Calculated properties

HSE06+D3 gives BeK4As2 in R-3m, #166 a unit cell volume (hexagonal axes) of 670.1 Å³ and a number of atoms in the cell of 21.
PBEsol predicts that Ru2CaSrO6 in P4/mmm, #123 has a conventional cell volume (10 atoms) of 117.6 Å³.
MACE-MPA-0 (machine-learned potential) predicts that NaHZnP2O7 in P-1, #2 has a unit cell volume (24 atoms) of 272.7 Å³.
r²SCAN gives CoB in Pnma, #62 a volume of the unit cell of 60.43 Å³ and a number of atoms in the cell of 8.